At the r2SCAN+SOC level, TaPt [P4/mmm, tetragonal] shows a cell volume of 32.18 Å³ and a number of formula units Z of 1.
At the r2SCAN+rVV10 level, NaSH [Cmc21] shows a cell volume (12 atoms) of 202.2 Å³.
At the DFT-HSE06 level, CdHgS2 [R3m, rhombohedral] shows a cell volume (hexagonal axes) of 617.4 Å³ and a number of formula units Z of 6.
According to DFT-r2SCAN, V5Fe6Al [Immm] has a cell volume (Z = 2) of 300.7 Å³ and a volume per atom of 12.53 Å³.
According to MACE-MPA-0 (machine-learned potential), La2Ni2Ag [Cmmm] has a cell volume of 223.9 Å³ and a number of formula units Z of 2.
At the DFT-PBEsol level, NiMoAs2 [P6_3/mmc, hexagonal] shows a cell volume of 119.3 Å³ and a number of atoms in the cell of 8.
According to DFT-r2SCAN, TiGeO4 [P2_1/c, monoclinic] has a cell volume of 118.7 Å³ and a number of formula units Z of 2.
According to DFT-HSE06, Sr4In2Hg6Sn3Ge5 [Fmm2, orthorhombic] has a cell volume of 2121 Å³ and a number of formula units Z of 4.